According to HSE06, CdMgHgZnS4 [C2] (remark: doubtful: it includes the strain energy of another functional's geometry) has a mixing energy relative to CdHg<sub>2</sub>ZnS<sub>4</sub> and CdMg<sub>2</sub>ZnS<sub>4</sub> in the C2 structure of 1.610 meV/atom.